Calculated properties

GeTe(100) [Fm-3m] grown on AlP(110) [F-43m] / r²SCAN+rVV10 with HSE06 band edges / valence band step from AlP to GeTe: 1.58 eV / conduction band step from AlP to GeTe: -0.402 eV
zinc indium tin tungsten oxide glass (Zn₀.₄₁In₀.₂₈Sn₀.₂₄W₀.₀₇O₁.₅₂) / r²SCAN+rVV10 (remark: a learned potential made the glass) / density: 6.402 g/cm³ / modulus of elasticity in tension: 87.601 GPa / average cation CN: 5.119 / average bond length: 2.052 Å / ΔE_form: -1.747 eV per atom
α-SrCN2 (space group Pnma), holes / HSE06 + SOC / peak thermoelectric power factor per relaxation time at 300 K for a thermopower magnitude of 100 μV/K or more: 11 ×10¹⁰ W/(m K² s)
CoSrLi₂O₄ (space group I-42m) / r²SCAN+U / magnetic polarization J: 0.62 T
CuP4S3I (space group Cmce) / r²SCAN+rVV10 / formation energy per atom: -0.2 eV per atom
MgLi₂Br₄ (space group Cmmm), bromine interstitial (Brᵢ), at the defect's most favorable μ limit / r²SCAN with HSE06 band edges / midgap formation energy: 3.56 eV
Sr5Ti2N6 (space group P-1) / r2SCAN meta-GGA / elastic shear modulus: 41.6 GPa / modulus of elasticity in tension: 106 GPa / negative ratio of transverse to axial strain: 0.28 / density: 4.50 g/cm³ / bulk modulus B: 78.7 GPa / Ranganathan–Ostoja-Starzewski anisotropy index: 0.35
LaB3O6 (space group C2/c), Ge on B's site, site 8f at 0.23 0.43 0.08 / r²SCAN with HSE06 band edges / ZPL position for hole capture by a center of charge -3: 5.93 eV / Franck–Condon shift for hole capture at charge -3: 1.49 eV / ⟨ħω⟩ (h⁺ capture, initial q = -3): 66 meV / classical barrier for nonradiative hole capture in charge state -3: 3.32 eV / peak emission energy Eem for hole capture at charge -3 (if radiative): 4.44 eV / FWHM at 300 K of the luminescence from hole capture by a centre of charge -3: 0.80 eV
Mg2Pt3O8 (space group C2/m) / r2SCAN meta-GGA / mass-specific isochoric heat capacity at 298 K: 0.307 J g⁻¹ K⁻¹
Pd₂B/diamond(110) interface / r²SCAN with HSE06 band edges (remark: this method failed its lab check) / electron injection barrier: 4.17 eV / hole injection barrier: 1.13 eV
Rb₂CsPF₆ (space group R3) / CAM-B3LYP / lowest optical phonon frequency at Γ (imaginary shown as negative): 49.41 cm-1
CrGeI₄ (space group P2/m) / r²SCAN+rVV10 / density: 5.13 g/cm³ / energy relative to competing phases: 79 meV/atom / cohesive energy: 2.70 eV per atom
Pt2SSe2Te (space group P21) / rVV10 / average electron effective mass: 0.57 m₀
Cu₃TaSe₄(110) [P-43m] on SnO₂(100) [P4₂/mnm] / r²SCAN+rVV10 / minimum distance across the interface d_min: 1.92 Å
Fe₃Y₂Si₅ (space group Ibam) / r2SCAN meta-GGA / zz component of the Y electric-field-gradient tensor in its principal axis system: 4.61 ×10²¹ V/m² / EFG asymmetry parameter η at the Y site: 0.18
CrP₂ (chromium diphosphide) (space group P6₃/mmc) / PET-OMat-S (machine-learned potential) / formation energy per atom: -0.3 eV per atom
TiCuAl2 (space group P4/mmm) / r2SCAN meta-GGA / bulk modulus B0: 127 GPa
Cs₂AlN₅O₁₅ (space group P3₁21) / r2SCAN meta-GGA / calculated smallest direct gap: 3.57 eV
SnSb₄O₁₂ (001) surface (space group Pbcn) / r2SCAN meta-GGA (remark: may be polar) / E_surf: 0.7 J/m^2
MoHfO₄ (space group I4₁/amd) / r²SCAN+U (remark: has imaginary modes; without LO-TO splitting) / ω_max(Γ): 699 cm-1
CsNbCl₆ (cesium hexachloroniobate(V)) (space group R-3m), tin substitutional on niobium (SnNb), 1 out of 4 / r²SCAN+rVV10 / calculated max. energy gap near EF: 2.173 eV / calculated E_gap (HOMO-LUMO): 0.000 eV
La(111) in contact with Ga₂O₃(100) (β-gallia type) / r²SCAN+rVV10 with HSE06 band edges / electron injection barrier: 0.17 eV
Bi₄SeS₂ (space group R-3m) / r²SCAN+D4 / cell volume per atom: 29 Å^3/atom
PdNi₅Na₄ (space group Cm) / PET-OMat-S (machine-learned potential) / bulk modulus B0: 51 GPa
Pd₇Sc (space group Fm-3m) / r2SCAN meta-GGA / n(Sc 3d) per atom summed over filled states: 1.6 / centre of gravity of the occupied Sc 3d states with respect to the Fermi energy: -2.98 eV / n(Pd 4d) per atom summed over filled states: 9.3 / centre of gravity of the occupied Pd 4d states with respect to the Fermi energy: -2.63 eV
Sr2IrO4 (space group I41/acd) / HSE06 hybrid DFT / max abs(m) in Ir atomic spheres: 0.49 μ_B / max abs(m) in O atomic spheres: 0.11 μ_B [observed: ordered moment 0.3 μB (for Ir)]
S-Te-Ge glass (27 at.% Te and 25 at.% Ge, balance S) / r²SCAN+rVV10 (remark: a learned potential made the glass; this method failed its lab check; its conductivities tend to be low) / Allen–Feldman thermal conductivity κAF at 300 K: 0.150 W/(m K) / thermal diffusivity at 300 K: 0.123 mm²/s
ZnKSH (space group R-3m) / PET-MAD-S 1.6 (machine-learned potential) / cell volume per atom: 19 Å^3/atom
RhLi₂NaH₆ (space group P-3m1) / r2SCAN meta-GGA / in-plane (ab) hole effective mass: 2.5 m₀ / mh* along c: 28 m₀
ferruccite (NaBF4) (space group Cmcm) / r2SCAN meta-GGA / maximum phonon wavenumber: 1182 cm-1 / frequency of the highest longitudinal optical (LO) mode at the Γ point: 1182 cm-1 / average phonon frequency: 414 cm-1 / Debye temperature from the first moment of the phonon density of states: 795 K / max. phononic bandgap width: 237 cm-1 / ZPE: 77.0 meV/atom
FeY₃O₆ (space group Cmc2₁) / r²SCAN+U / bulk modulus B0: 148 GPa
EuAl3CmO7 (space group Cmm2) / r2SCAN meta-GGA / europium site moment: 6.74 μ_B / site-projected magnetic moment of curium: -6.40 μ_B